Calculated properties

r2SCAN predicts that ScIrGa3 (space group Pm-3m) has a 3d orbital population per Sc atom (occupied states) of 2.0, a scandium 3d band centre (filled states only, Fermi level at zero) of -2.64 eV, a 5d orbital population per Ir atom (occupied states) of 8.0, an iridium 5d band centre (filled states only, Fermi level at zero) of -3.45 eV, a 4s orbital population per Ga atom (occupied states) of 1.1 and a gallium 4s band centre (filled states only, Fermi level at zero) of -7.31 eV.

r2SCAN predicts that hexagonal Lu5NiPb3 (space group P63/mcm) has a 5d orbital population per Lu atom (occupied states) of 2.1, a lutetium 5d band centre (filled states only, Fermi level at zero) of -2.29 eV, a 4f orbital population per Lu atom (occupied states) of 14, a lutetium 4f band centre (filled states only, Fermi level at zero) of -5.46 eV, a 3d orbital population per Ni atom (occupied states) of 8.9 and a nickel 3d band centre (filled states only, Fermi level at zero) of -2.15 eV.

r2SCAN gives hexagonal C3CoN3Sr3 (space group P63/m) a 3d orbital population per Co atom (occupied states) of 7.9, a cobalt 3d band centre (filled states only, valence band top at zero) of -1.95 eV, a 2p orbital population per C atom (occupied states) of 2.9, a carbon 2p band centre (filled states only, valence band top at zero) of -5.45 eV, a 2p orbital population per N atom (occupied states) of 4.0 and a nitrogen 2p band centre (filled states only, valence band top at zero) of -5.07 eV.

r2SCAN gives rhombohedral RbRhSSe (space group R3m) a 4p orbital population per Rb atom (occupied states) of 6.0, a rubidium 4p band centre (filled states only, valence band top at zero) of -11.75 eV, a 4d orbital population per Rh atom (occupied states) of 7.9, a rhodium 4d band centre (filled states only, valence band top at zero) of -2.23 eV, a 4p orbital population per Se atom (occupied states) of 4.5 and a selenium 4p band centre (filled states only, valence band top at zero) of -3.01 eV.